Computed values

At the HSE level, orthorhombic La2InGa3Al4 [Amm2] shows a unit cell volume of 427.6 Å³ and a number of atoms in the cell of 20. At the HSE level, monoclinic AgCdGaSe3 [Cc] shows a volume of the conventional unit cell (24 atoms) of 634.4 Å³. At the GGA-PBE level, cubic NbRu2 [Fd-3m] shows a volume of the unit cell of 378.0 Å³ and a number of formula units Z of 8. At the GGA-PBEsol level, monoclinic La4YLuO9 [Cm] shows a volume of the conventional unit cell of 448.8 Å³ and a number of formula units Z of 2. At the PET-OMat-S+D3(BJ) (machine-learned potential) level, monoclinic diarsenic triselenide (As2Se3) [C2/m] shows a volume of the unit cell of 464.5 Å³, a number of formula units Z of 4 and a volume per atom of 23.23 Å³. According to r²SCAN, cubic Ti7Co16Ge8Bi [Fm-3m] has a volume of the conventional unit cell of 1614 Å³, a number of formula units Z of 4 and a volume per atom of 12.61 Å³. At the r2SCAN0 level, triclinic Y8Sc7CrO24 [P-1] shows a unit cell volume (Z = 1) of 477.2 Å³. According to r²SCAN, FeCo3N [Pm-3m] has a unit cell volume of 51.35 Å³ and a number of formula units Z of 1. At the r²SCAN level, monoclinic CaAu11Al [C2/m] shows a unit-cell volume (26 atoms) of 487.5 Å³. According to r²SCAN, orthorhombic Y2Cr3Sn5 [Imma] has a volume of the conventional unit cell (80 atoms) of 1807 Å³ and a volume per atom of 22.59 Å³. At the PET-OMAD-S (machine-learned potential) level, cubic Y3TlZnP4 [P-43m] shows a unit cell volume (9 atoms) of 260.9 Å³. According to r²SCAN, NaNiPt2O6 [C2/m] has a unit-cell volume of 264.6 Å³, a number of formula units Z of 2 and a volume per atom of 13.23 Å³. At the r²SCAN level, monoclinic YPaAl2C3 [P2/m] shows a cell volume of 200.8 Å³ and a number of formula units Z of 2. At the PET-OMat-S (machine-learned potential) level, orthorhombic Cd3SeTe2 [Imm2] shows a cell volume V of 409.1 Å³ and a number of formula units Z of 2. According to r²SCAN, tetragonal Hf4Ru5Ga [P4/mmm] has a unit cell volume of 162.0 Å³ and a number of formula units Z of 1. According to GGA-PBE, perovskite KCoF3 [Pm-3m] has a unit-cell volume of 68.63 Å³ and a number of formula units Z of 1. At the r²SCAN level, cubic ordered InSb0.75P0.25 [P-43m] shows a cell volume of 261.2 Å³ and a number of atoms in the cell of 8. At the r²SCAN level, face-centered cubic holmium shows a unit cell volume of 123.6 Å³, a number of atoms in the cell of 4 and a volume per atom of 30.90 Å³. According to vdW-DF-cx, tetragonal lanthanum(III) phosphate (LaPO4) [I41/a] has a unit cell volume (Z = 4) of 294.5 Å³. At the GGA-PBEsol level, tetragonal nickel disilicide (NiSi2) [I4/mcm] shows a unit-cell volume (Z = 4) of 146.9 Å³. According to GGA-PBEsol, rhombohedral ordered Sn0.1Ge0.3Si0.6 [R3m] has a cell volume V (hexagonal axes) of 662.9 Å³, a number of atoms in the cell of 30 and a volume per atom of 22.10 Å³. At the r²SCAN level, Zr3Ta2Si3C [P63/mcm] shows a cell volume V (18 atoms) of 286.7 Å³. According to r²SCAN, monoclinic HfZr5N5 [C2/m] has a volume of the conventional unit cell (22 atoms) of 287.8 Å³ and a volume per atom of 13.08 Å³. According to vdW-DF3-opt2, orthorhombic NaCa2TaO5 [Immm] has a cell volume V of 253.1 Å³ and a number of formula units Z of 2. At the optB88-vdW level, α-quicksilver (remark: doubtful: it relaxed to a cell whose proportions differ from the given one's by over 8%) shows a cell volume V (hexagonal axes) of 67.57 Å³ and a number of atoms in the cell of 3. According to MACE-MPA-0+D3(BJ) (machine-learned potential), tetragonal ZnSnO2 [P4mm] has a volume of the conventional unit cell (4 atoms) of 66.00 Å³ and a volume per atom of 16.50 Å³. At the PET-OMAD-S (machine-learned potential) level, In2PSb [C2/m] shows a cell volume V of 190.6 Å³, a number of atoms in the cell of 8 and a volume per atom of 23.83 Å³. According to SevenNet-0 (machine-learned potential), cubic RbCsO [F-43m] has a volume of the unit cell of 358.4 Å³ and a number of formula units Z of 4. At the HSE level, monoclinic SrY2S4 [P2/m] shows a cell volume V of 189.3 Å³ and a number of atoms in the cell of 7. At the r2SCAN+rVV10 level, ZrTi2S6 [C2/m] shows a conventional cell volume of 368.6 Å³, a number of formula units Z of 2 and a volume per atom of 20.48 Å³. According to r²SCAN, tetragonal La2Pt4In3Sn [P-4m2] has a cell volume V (10 atoms) of 229.4 Å³ and a volume per atom of 22.94 Å³. According to SCAN, bcc elemental antimony has a cell volume of 52.33 Å³, a number of atoms in the cell of 2 and a volume per atom of 26.17 Å³.